crystal	space group	functional	result
strontium diiodide	Fm-3m, #225	DFT (PBEsol)	cell volume V 495.2 Å³; number of atoms in the cell 12
Na2TeI6	P-31m	r²SCAN+rVV10	cell volume V (Z = 1) 351.9 Å³
Ta2NbPd6Al3	Cmmm, #65	PET-OMAD-S (machine-learned potential)	cell volume V (Z = 2) 356.7 Å³
YPdIn2	I4mm, #107	r2SCAN meta-GGA	cell volume V 1741 Å³; number of formula units Z 20
ordered In0.25Ga0.5Al0.25Sb	P3m1, #156	r2SCAN meta-GGA	cell volume V 244.2 Å³; number of atoms in the cell 8
TlPb2S2Cl	Cmme	r²SCAN+rVV10	cell volume V 667.0 Å³; number of atoms in the cell 24
RbHF2·H2O	Pc	r2SCAN meta-GGA	cell volume V 182.8 Å³; number of formula units Z 2
A15 Ta3Au	Pm-3n	DFT (PBEsol)	cell volume V (8 atoms) 138.4 Å³
RbBaVO3	Cmce, #64	PBE+U	cell volume V (48 atoms) 935.5 Å³; volume per atom 19.49 Å³
CrFe2Ni	P4mm, #99	DFT (PBE)	cell volume V (Z = 1) 45.23 Å³
WTiSn2S8	C2/m, #12	DFT (PBEsol)	cell volume V 519.1 Å³; number of atoms in the cell 24
TiMoPt4	F-43m, #216	PET-OMat-S (machine-learned potential)	cell volume V (Z = 4) 397.4 Å³; volume per atom 16.56 Å³
CaIrPtGe2	I-4m2, #119	r2SCAN meta-GGA	cell volume V 180.8 Å³; number of formula units Z 2
rock-salt cadmium(II) telluride	Fm-3m, #225	rMS-RPBEl	cell volume V (Z = 4) 225.1 Å³; volume per atom 28.14 Å³
Ni2Mn3O8	C2/m, #12	HSE06 hybrid DFT	cell volume V 257.4 Å³; number of atoms in the cell 26; volume per atom 9.900 Å³
B2NP	P-4m2, #115	PET-OMAD-S (machine-learned potential)	cell volume V (Z = 1) 34.61 Å³